DFT results

Task: estimate the DFT (r2SCAN) result for Ca$_3$Ga$_2$Ge$_2$ in C2/m, monoclinic.
Answer: energy of formation -0.65 eV per atom

Task: estimate the DFT (r2SCAN) result for GdBiO$_3$ in Cm, monoclinic.
Answer: mean electron mass 0.83 electron masses

Task: estimate the r2SCAN shifted to the HSE06 gap result for HgIrF$_6$ in R-3, rhombohedral.
Answer: computed onset above band gap 0.10 eV, onset of direct absorption at 10 per μm 3.69 eV, direct absorption at 589 nm 1.2 per μm and efficiency of an ideal solar cell 0.5 μm thick by direct absorption 14.3 %

Task: estimate the DFT (PBEsol) result for the neutral gallium vacancy (V$_{Ga}$) (5-fold site) in Y$_4$FeGa$_{12}$ in Im-3m, cubic (34-atom cell).
Answer: density of states within about 0.4 eV of the Fermi level 0.422 states/eV per atom, spin polarisation near the Fermi level -17.46 % and largest spin moment on one atom 1.824 μB

Task: estimate the DFT (r2SCAN) result for MgCu$_8$Ga$_3$ in P3m1, trigonal.
Answer: electrons per atom (filled shells, Cu 3d) 9.8, band centre from the Fermi level (filled shells, Cu 3d) -3.18 eV, electrons per atom (filled shells, Ga 4s) 1.3, band centre from the Fermi level (filled shells, Ga 4s) -6.35 eV, electrons per atom (filled shells, Ga 4p) 2.7 and band centre from the Fermi level (filled shells, Ga 4p) -3.75 eV

Q: What does r2SCAN+U give for Bi$_3$FeMo$_2$O$_{12}$ in C2/c, monoclinic?
A: The volume is 13.8 Å³ per atom.

Q: What does DFT (r2SCAN) give for Y$_2$Ru$_3$Rh in R-3m, rhombohedral?
A: The permittivity at 633 nm (ε1) is -17 and the permittivity at 633 nm (ε2) is 36.

Task: estimate the DFT (r2SCAN) result for MnRuGe in P-62m, hexagonal.
Answer: net moment 1.39 μB per atom

Q: What does DFT (r2SCAN) give for FePd$_5$As in P4/mmm, tetragonal?
A: The shear modulus is 66.9 GPa, the Young's modulus is 178 GPa, the Poisson ratio is 0.33, the density is 10.3 g/cm³, the hydrostatic bulk modulus is 172 GPa and the universal anisotropy index is 0.32.

Q: What does DFT (r2SCAN) give for Cr$_3$Sn in Pm-3n, cubic?
A: The density of states within about 0.2 eV of the Fermi level is 0.900 states/eV per atom, the shear modulus (Hill average) is 93.67 GPa, the Young's modulus (Hill average) is 245.8 GPa, the elastic constant C11 is 351.4 GPa, the elastic constant C44 is 89.53 GPa and the Poisson's ratio (Hill average) is 0.312.

Task: estimate the r2SCAN+rVV10 result for KCuPuSeS$_2$ in P2$_1$/m, monoclinic.
Answer: computed band gap 0.00 eV

Q: What does DFT (r2SCAN) give for Ti$_2$As in Pnma, orthorhombic?
A: The unscreened plasma energy of free electrons is 2.78 eV, the least unscreened plasma energy over polarisations is 2.38 eV, the lowest plasmon is 19.24 eV, the sunlight absorbed by an opaque piece is 45 %, the daylight through a 10 nm film is 25 % and the width of hyperbolic range is 0.00 eV.